crystal & space group & system & method & remark & result \\
\hline
trigonal Ti$_{8}$Ga$_{4}$CN$_{3}$ & P$\bar{3}$m1, No. 164 & - & r²SCAN & - & carbon electric field gradient (V$_{zz}$) 0.30 ×10²¹ V/m²; electric field gradient asymmetry η at the carbon nucleus 0.00 \\
orthorhombic YAgTeSe & Cmm2, No. 35 & at T = 300 K & r2SCAN+rVV10 & - & lattice heat conductivity 0.95 W m-1 K-1; phonon thermal conductivity of the isotopically pure crystal 0.96 W m-1 K-1; lattice thermal conductivity at a grain size of 100 nm 0.76 W m-1 K-1; lattice contribution to the thermal diffusivity 0.63 mm²/s; constant-volume heat capacity 1.52 MJ/(m³ K); heat-capacity-weighted phonon–phonon linewidth in per cent of frequency 6.5 \\
amorphous Si11S50Se39 & - & - & r2SCAN with HSE06's shift & a learned potential made the glass & refractive index at a wavelength of 1550 nm 2.157 \\
V2O3 & Pbca & - & r2SCAN+U & - & conduction-band effective mass 7.20 m_0 \\